Calculated properties

RuGa2 in No. 70 was studied in phonons at Γ and the response to a field (r2SCAN+rVV10), where its zero-frequency dielectric constant ε(0) given to AMSET equals 59.9 and its effective POP energy equals 29 meV.
Within HSE06, Se_As at the TiN(001)/In0.5Ga0.5As(001) interface (impurity sheet density 1.44×10¹⁴ cm⁻²) (remark: the reference site may not be converged; an idealized interface; the same calculation in r2SCAN failed its lab check on Si and Ge) is found to have an E_seg (relative to bulk In0.5Ga0.5As) of -1.21 eV.
Within HSE06, a (100) slab of potassium tetrabromopalladate(II) in No. 123 (terminated by half a plane of K, with 2 Br beneath, from the bulk band edges) is found to have a surface electron affinity (EA) of 3.03 eV.
Mobile electrons in indium tellurate in No. 150 was studied in HSE06 + spin-orbit coupling, where its peak τ-scaled power factor σS²/τ at 300 K equals 2.1 ×10¹⁰ W/(m K² s), its peak τ-scaled power factor σS²/τ at 600 K equals 5.7 ×10¹⁰ W/(m K² s) and its peak τ-scaled power factor σS²/τ at 900 K equals 10 ×10¹⁰ W/(m K² s).
Within HSE06, Tl2Ta4O11 in No. 15 is found to have a calculated Eg of 3.16 eV.
BaSrIn in No. 107 was studied in r2SCAN, where its reflectivity for light of wavelength 450 nm equals 41 %, its reflectivity for light of wavelength 550 nm equals 51 %, its reflectivity for light of wavelength 633 nm equals 57 % and its reflectivity for light of wavelength 650 nm equals 58 %.
HfCo3B2 in No. 191 was studied in r2SCAN, where its volumetric mass density equals 10.41 g/cm^3, its cohesive energy equals 5.98 eV/atom and its N(EF) equals 0.327 per eV per atom.
diindium pentatelluride(II) was studied in vdW-DF-cx, where its hole effective mass (harmonic mean over directions) equals 0.659 m₀.
PdCuZnAl(110) surface in No. 216 (4.2 Å thick) was studied in HSE06 (remark: doubtful: it includes the strain energy of another functional's geometry), where its surface energy equals 1.27 J/m^2.
SrMnN2 in No. 14 was studied in r2SCAN, where its root-mean-square displacement of strontium atoms along a at 298 K equals 0.098 Å, its Sr rms displacement from equilibrium along b, ⟨u_b²⟩^(1/2), at 298 K equals 0.099 Å, its square root of the c-axis mean-square displacement (MSD) of Sr at 298 K equals 0.104 Å, its root-mean-square displacement of manganese atoms along a at 298 K equals 0.082 Å, its Mn rms displacement from equilibrium along b, ⟨u_b²⟩^(1/2), at 298 K equals 0.084 Å and its square root of the c-axis mean-square displacement (MSD) of Mn at 298 K equals 0.088 Å.
Within HSE06, the (100) surface of InAlN2 in Pna21 (ending in InN over Al, from the bulk band edges) is found to have a surface electron affinity (EA) of 3.47 eV.
Mg5Rh6In in Immm was studied in r2SCAN, where its avg. Im ε_inter for λ from 800 to 2500 nm equals 15.
Rb3NaIr2O9 in No. 194 was studied in r2SCAN, where its plasma frequency ωp equals 0.54 eV, its rms band velocity at the Fermi level equals 0.57 ×10⁵ m/s, its interconnect figure of merit ρλ equals 101 ×10⁻¹⁶ Ω m², its smallest intraband plasma frequency equals 0.35 eV, its max. plasma freq. equals 0.62 eV and its resistivity × MFP along the best axis equals 80.9 ×10⁻¹⁶ Ω m².
Within r2SCAN+rVV10, Sr2YInTe5 in Cmc21 is found to have a first-order pressure coefficient of the electronic gap of 14.0 meV/GPa, a calculated change in band gap per unit volumetric strain of -0.49 eV, a calculated derivative of the smallest direct gap with respect to ln V of -0.49 eV and an inverse volume compressibility of 34.8 GPa.
Within r2SCAN + spin-orbit coupling, TlTbSe2 in No. 166 is found to have an undoped Seebeck coefficient at 900 K of 373 μV K⁻¹.
Within r2SCAN, YRu2P2 in No. 139 is found to have an average volume per atom of 15.6 Å^3/atom.
Within PBEsol, Cr_Mn in tetragonal manganese mononitride (1-in-16 replacement) is found to have a DOS within ~0.4 eV of EF of 0.526 states/eV per atom, a spin polarization near the Fermi level of -2.55 %, a total magnetization of the cell of 0.608 μ_B and a largest local magnetic moment (spin contribution) of 2.758 μ_B.
BaCa4Se5 in C2/m was studied in r2SCAN+rVV10, where its energy offset between the first and second valence bands equals 0.00 eV.
La2YAlN in P4/mmm was studied in PBEsol, where its volumetric mass density equals 5.617 g/cm^3, its mean nearest-neighbour distance equals 2.650 Å, its lattice parameter along the a axis equals 5.037 Å, its unit cell dimension c equals 4.752 Å, its average distance from La to its 2 nearest neighbors equals 2.518 Å and its average distance from Y to its 2 nearest neighbors equals 2.376 Å.
Within r2SCAN, Ag2AlSn in No. 123 is found to have an average Bader charge of Ag of -0.55 e, an average Bader charge of Al of 1.05 e and an average Bader charge of Sn of 0.04 e.
Fe on Zn's site in ZnBe3Se4 in P-43m (in the growth that favours it most) was studied in r2SCAN with HSE06 band edges (remark: further charges may be stable), where its formation energy (EF = Eg/2) equals 0.45 eV.
Within r2SCAN+rVV10, a MgCl2/Cu2WS4 van der Waals heterostructure is found to have an interlayer adhesion energy of 9.38 meV/Å^2, an interlayer distance of 3.34 Å and an interface dipole Δ of -0.0568 eV.
Within HSE06, Li4TaN3 in No. 73 is found to have a calculated minimum direct energy gap of 4.00 eV, a calculated band gap including spin-orbit coupling of 3.82 eV and a calculated spin-orbit-corrected direct band-gap energy of 3.98 eV.
Within r2SCAN, Zr2NiZn in No. 123 is found to have an average Bader charge of Zr of 1.23 e, an average Bader charge of Ni of -1.37 e and an average Bader charge of Zn of -1.08 e.